Simulation summary

Ta₅W₄Pd (P4/mmm) / r²SCAN / conventional cell volume: 168.0 Å³ / number of atoms in the cell: 10
SeOF₂ (P2₁/m) / r2SCAN+rVV10 / unit-cell volume: 118.8 Å³ / number of atoms in the cell: 8
Cs3NaSb2 (C2/c) / r2SCAN+rVV10 / unit cell volume (24 atoms): 1017 Å³ / volume per atom: 42.39 Å³
SnPt₂S₄Se₂ (P3m1) / HSE06+D3(BJ) / volume of the unit cell: 174.4 Å³ / number of formula units Z: 1
Mo₂Si (I4/mcm) / r²SCAN / cell volume: 173.2 Å³ / number of atoms in the cell: 12 / volume per atom: 14.43 Å³
InGa₂Al₃P₆ (Cm) / GGA-PBEsol / unit cell volume (24 atoms): 506.4 Å³
HgZn₂Te₃ (I4̄m2) / Stillinger-Weber (force field) / unit cell volume (Z = 2): 360.8 Å³ / volume per atom: 30.06 Å³
BaNiSe₂ (P4/nmm) / r²SCAN / unit-cell volume (8 atoms): 201.3 Å³ / volume per atom: 25.16 Å³
Tb₂Rh₉B₆ (P6/mmm) / r²SCAN / conventional cell volume: 228.8 Å³ / number of formula units Z: 1
MgZn₃O₄ (Amm2) / GGA-PBEsol / conventional cell volume (16 atoms): 197.3 Å³
CaPtSn (P4/nmm) / MACE-MPA-0 (machine-learned potential) / unit cell volume (Z = 2): 150.8 Å³
Ga₃Al₂P₃Sb₂ (R3m) / r²SCAN / unit cell volume (hexagonal axes): 710.3 Å³ / number of formula units Z: 3